LDA gives rock-salt NbC in Fm-3m a unit-cell volume of 87.45 Å³ and a number of atoms in the cell of 8.
r2SCAN gives Ta2CuGa3 in P63/mmc a cell volume (12 atoms) of 175.6 Å³ and a volume per atom of 14.63 Å³.
PET-OMat-S+D3(BJ) (machine-learned potential) gives BaCaPH in P63mc a conventional cell volume of 208.2 Å³, a number of atoms in the cell of 8 and a volume per atom of 26.03 Å³.
HSE06 predicts that NbPd₂Zn₃ in P4mm has a cell volume (6 atoms) of 89.89 Å³.
PBEsol gives CuMgScZn in P4₂/mmc a unit cell volume (Z = 2) of 134.2 Å³.
r2SCAN gives Ag₂SeSrTe in P3m1 a cell volume of 135.8 Å³ and a number of atoms in the cell of 5.
WC gives Fe₃NiPt₂ in P4/mmm (remark: not the ground state) a unit cell volume (6 atoms) of 77.88 Å³.
r2SCAN+rVV10 gives Ga₅NaS₈ in P-42m a cell volume V of 317.5 Å³, a number of formula units Z of 1 and a volume per atom of 22.68 Å³.
PBEsol gives Li₂NbO₆Ta in R-3 a unit cell volume (hexagonal axes) of 317.3 Å³, a number of formula units Z of 3 and a volume per atom of 10.58 Å³.
r2SCAN gives AlReSc in Cmcm a cell volume of 411.6 Å³ and a number of atoms in the cell of 24.
PBEsol gives Ta5MoN6 in Pmm2 a volume of the unit cell (12 atoms) of 126.3 Å³ and a volume per atom of 10.53 Å³.
MACE-MPA-0 (machine-learned potential) predicts that Al₂RuTi in Fm-3m has a cell volume (16 atoms) of 235.8 Å³ and a volume per atom of 14.74 Å³.
r2SCAN predicts that GdCo2 in Fd-3m has a unit cell volume of 375.1 Å³ and a number of formula units Z of 8.
HSEsol gives CsRb₅Te₃ in Pnma a unit cell volume (36 atoms) of 1688 Å³ and a volume per atom of 46.88 Å³.
PET-OMat-S (machine-learned potential) predicts that CoFe₅Pd₃Pt in Pmm2 has a volume of the conventional unit cell (Z = 1) of 133.8 Å³.
r2SCAN predicts that CoGeNb in Pnma has a unit-cell volume of 167.0 Å³ and a number of atoms in the cell of 12.
HSE03 gives AgAl₃Fe₂ in P4/mmm a unit cell volume (Z = 1) of 79.35 Å³.
r2SCAN-L gives AuCoNSr₂ in P4/mmm a volume of the unit cell of 103.8 Å³ and a number of atoms in the cell of 5.
r2SCAN+D3(BJ) gives F₄H₂Hg in C2/m a unit-cell volume of 155.6 Å³, a number of atoms in the cell of 14 and a volume per atom of 11.12 Å³.
r2SCAN+U gives CoGa₂O₆Pt in Ibca a volume of the conventional unit cell of 834.4 Å³ and a number of formula units Z of 8.
r2SCAN+U predicts that CoFe₄Mo₅O₃₀Sr₁₀ in P-1 has a volume of the conventional unit cell (50 atoms) of 623.5 Å³ and a volume per atom of 12.47 Å³.
r2SCAN predicts that SiTaW in Fmmm has a volume of the conventional unit cell of 363.8 Å³ and a number of formula units Z of 8.
r2SCAN+U predicts that IrNiO₆Sr in P312 has a unit-cell volume of 117.8 Å³, a number of atoms in the cell of 9 and a volume per atom of 13.09 Å³.
SevenNet-l3i5 (machine-learned potential) gives BCoCr in Fmmm a volume of the unit cell (24 atoms) of 217.0 Å³ and a volume per atom of 9.043 Å³.